First-principles data

| Crystal | Space group | Theory | Result |
|---|---|---|---|
| Cr2B | Fddd | r²SCAN | cell volume V (48 atoms) 452.6 Å³; volume per atom 9.430 Å³ |
| anatase-type SnO₂ | I4₁/amd | LDA | unit cell volume 161.5 Å³; number of atoms in the cell 12; volume per atom 13.46 Å³ |
| AlNi₆Mg₅ | Immm | r²SCAN | unit cell volume (24 atoms) 320.6 Å³ |
| Al₃Ga₂CuY₃ | P-62m | HSE06 | unit-cell volume (Z = 1) 179.1 Å³; volume per atom 19.91 Å³ |
| Al₂GaInO₆ | R3 | RPBE+D3 | unit cell volume (hexagonal axes) 317.8 Å³; number of atoms in the cell 30 |
| PdMgF₆ | R-3 | r²SCAN | unit cell volume (hexagonal axes) 286.6 Å³; number of atoms in the cell 24 |
| Sn2ZrTiS4Se4 | C2/m | r2SCAN+D3(BJ)-ATM | unit cell volume 575.4 Å³; number of formula units Z 2; volume per atom 23.98 Å³ |
| Pa₁₅GeN₁₆ | Im-3m | PBEsol | conventional cell volume (64 atoms) 940.2 Å³ |
| CdSe | P6₂22 | PET-OMat-S (machine-learned potential) | cell volume (6 atoms) 159.1 Å³; volume per atom 26.52 Å³ |
| BaZnC₂O₆ | R-3c | r²SCAN | unit cell volume (hexagonal axes) 744.0 Å³; number of formula units Z 6 |
| NaSiH3 | Pnma | r²SCAN | unit cell volume (Z = 4) 244.8 Å³ |
| WHoB₄ | Cmmm | PBE | volume of the conventional unit cell (24 atoms) 253.4 Å³ |
| AlCdBS₄ | I-4 | r2SCAN+rVV10 | cell volume (Z = 2) 283.5 Å³ |
| Zn₃MgHg₂S₆ | Cm | PET-OMat-S (machine-learned potential) | volume of the conventional unit cell (Z = 2) 548.0 Å³ |
| fluorite-type LaH2 | Fm-3m | PET-OMat-S (machine-learned potential) | cell volume V 180.6 Å³; number of atoms in the cell 12 |
| Mg2GeSe4 | Pnma | r²SCAN | unit cell volume 670.3 Å³; number of formula units Z 4 |